First-principles data

MS2 predicts that rhombohedral Sb2Te3 (space group R-3m, #166) has a volume of the conventional unit cell (hexagonal axes, Z = 3) of 495.7 Å³ and a volume per atom of 33.05 Å³.
r2SCAN gives MnRu2Sn (space group Fm-3m, #225) a volume of the conventional unit cell of 239.0 Å³ and a number of atoms in the cell of 16.